Computed values

| Compound | Symmetry | Theory | Result |
|---|---|---|---|
| CuInVO5 | P21/c | r²SCAN+U | net magnetic moment 0.00 μB/formula unit |
| FeCrS3 | R3c | r2SCAN | total magnetic moment per formula unit 0.00 μB |